{"compound": "BaSrGe", "space_group": "Pnma", "method": "r2SCAN", "volume per atom [A^3/atom]": 36.5}
{"compound": "Hg2 Sc1 Sn1", "space_group": "I4/mmm", "system": "(116) slab", "method": "r2SCAN+rVV10", "surface formation energy [J m-2]": 0.75}
{"compound": "LuTa₀.₆₅Nb₀.₃₅O₄", "space_group": "C2/c", "system": "disordered solid solution", "method": "HSE06", "theoretical band gap in the presence of spin-orbit coupling [eV]": 5.28, "theoretical direct band gap [eV]": 5.50, "theoretical band gap bowing parameter [eV]": 1.19}
{"compound": "MgBeSn2P4", "space_group": "I-4", "system": "(116) surface", "method": "r2SCAN", "remark": "may be polar", "surface formation energy [J m-2]": 0.93}
{"compound": "Ga1 Si1 Te3", "space_group": "P-31m", "system": "(10-13) slab", "method": "r2SCAN+rVV10", "surface formation energy [J m-2]": 0.20}
{"compound": "Au3 Si1 Te4", "space_group": "I-42m", "method": "HSE06", "electronic DOS in a window of about ±0.2 eV centered on the Fermi energy [states/eV per atom]": 0.450}
{"compound": "B1 Mn1 O3", "space_group": "P-1", "method": "r2SCAN+U", "formation energy from the elements [eV per atom]": -2.33}
{"compound": "Cu1 O3 Ta1", "space_group": "R-3", "method": "r2SCAN", "atomization energy per atom with SOC [eV per atom]": 6.15}
{"compound": "double perovskite NaSm₂IrO₆", "method": "r2SCAN", "formation energy from the elements [eV per atom]": -2.49}
{"compound": "La1 Na1 Nb2 O7", "space_group": "I-4m2", "method": "r2SCAN shifted to the HSE06 gap", "long-wavelength limit of the optical refractive index n∞": 2.01, "optical permittivity ε_opt": 4.03, "index of refraction at 589 nm": 2.06, "long-wavelength birefringence": 0.036, "birefringence value (Δn) at λ = 589 nm": 0.028, "νd": 28}
{"compound": "BiMoO4F", "space_group": "C2/m", "system": "(20-1) surface, ending in O over Bi, from the bulk band edges", "method": "HSE06", "surface ionization energy [eV]": 7.69}
{"compound": "Cd7 S8 Zn1", "space_group": "P3m1", "method": "PET-MAD-S 1.6 (machine-learned potential)", "volume per atom [A^3/atom]": 24.6}
{"compound": "Mn4 Ta3 V1", "space_group": "P4/mmm", "method": "r2SCAN", "DOS at the Fermi level [per eV per atom]": 0.39}
{"compound": "PdSO3", "space_group": "P21/m", "method": "r2SCAN+rVV10", "electron band mass [m_e]": 3.00}
{"compound": "Ag1 Al2 La1 Si1", "space_group": "I4mm", "method": "r2SCAN", "remark": "metallic, and in good metals electrons carry most of the heat", "Pugh's ratio B/G": 1.99, "longitudinal acoustic velocity [km/s]": 5.21, "transverse sound velocity [km/s]": 2.86, "average elastic wave velocity vm [km/s]": 3.19, "TD [K]": 349, "minimum lattice thermal conductivity [W/m·K]": 0.82}
{"compound": "Li4 Np3 S8 Sc1", "space_group": "R-3m", "method": "r2SCAN", "Vzz at the Sc nucleus [×10²¹ V/m²]": -0.01}